First-principles data

With PET-OMAD-S (machine-learned potential), we obtain for CrB-type YGe [Cmcm] an arithmetic mean of the Voigt and Reuss shear moduli of 53.32 GPa, an isotropic Young's modulus in the Voigt–Reuss–Hill (VRH) scheme of 131.0 GPa, a Poisson's ratio (Hill) of 0.229, a speed of sound (longitudinal, polycrystalline) of 4.991 km s⁻¹, an aggregate shear-wave velocity VS of 2.960 km s⁻¹ and a θD^el of 348.1 K.
Calculations on Sr substituting for Ba (Sr_Ba) in BaMn₂As₂ [I4/mmm, tetragonal] (on 1 of 5 sublattice sites) with DFT-PBEsol yield a lattice constant a of 4.001 Å, a unit-cell parameter c of 12.92 Å, an average nearest-neighbor distance at the 20-coordinate dopant site of 3.660 Å and a volume change per atom of -1.238 %.
With DFT-r2SCAN, we obtain for V2MnCoIr2Ga2 [P-4m2] a mean V Bader volume of 9.6 Å3, a mean Mn Bader volume of 11.4 Å3, a mean Co Bader volume of 12.0 Å3, a mean Ir Bader volume of 20.4 Å3 and a mean Ga Bader volume of 11.6 Å3.
With optB88-vdW, we obtain for Ca₂AuP [R3m, rhombohedral] an average volume per atom of 26.6 A^3/atom.
With r2SCAN+D3, we obtain for rock-salt CsH [Fm-3m] a ΔHf of -0.29 eV/atom. In the lab, it shows a formation enthalpy of -54.2 kJ/mol (rock-salt, 298 K).
Calculations on Mn3CrO6 [R-3] (at 600 K) with r2SCAN+U yield an intragrain lattice thermal conductivity along a for a grain size of 100 nm of 3.0 W/(m K), a lattice thermal conductivity κL of an individual 100 nm crystallite along the b axis of 3.0 W/(m K) and an intragrain lattice thermal conductivity along c for a grain size of 100 nm of 2.8 W/(m K).
With r2SCAN with HSE06 band edges, we obtain for N substituting for Se (N_Se) in ZnRh₂Se₄ [Fd-3m, cubic] an unpaired-electron count n_unp at a net charge of +1 of 0.00, an unpaired-electron count n_unp at a net charge of 0 of 1 and an unpaired-electron count n_unp at a net charge of -1 of 0.00.
With a dielectric-dependent hybrid + SOC, we obtain for a SrSnO₃/BiSc₀.₇₅Al₀.₂₅O₃ heterostructure on AgNbO₃(001) (remark: this method failed a lab check: barrier for electrons) an Ec(BiAl₀.₂₅Sc₀.₇₅O₃) - Ec(SrSnO₃) of 0.474 eV.